DFT results

1T-TiTe₂ (P3̄m1) by PBE+D3(BJ) -> unit cell volume 75.57 Å³, number of atoms in the cell 3
Ir₃Cu (I4/mmm) by GGA-PBEsol -> unit cell volume (Z = 2) 108.0 Å³, volume per atom 13.50 Å³